[r²SCAN] GaLaOS2(111) (space group Pbcm, orthorhombic), outermost layer GaS2, subsurface O: E_surf = 0.6 J m⁻²
[r²SCAN+rVV10] MgAg2SiTe4(101) (space group I-4, tetragonal): E_surf = 0.4 J m⁻²
[r²SCAN] Cu5Si2 (space group Cmcm), (010) surface: E_surf = 1.2 J m⁻²
[r²SCAN] Al3Sr(151) (space group Cmcm, orthorhombic): E_surf = 0.9 J m⁻²
[r²SCAN] RuNi3Ge2(001) (space group Pmc2_1, orthorhombic), spin polarisation off: E_surf = 1.9 J m⁻²
[r²SCAN+rVV10] Bi4Ba3Cs2(121) (space group Pnma, orthorhombic): E_surf = 0.5 J m⁻²
[r²SCAN+D4] IrPtTe3(0001) (space group R-3m, rhombohedral): E_surf = 0.3 J m⁻²
[r²SCAN] HfNi4Zn (space group F-43m), (211) surface, no spin: E_surf = 2.3 J m⁻²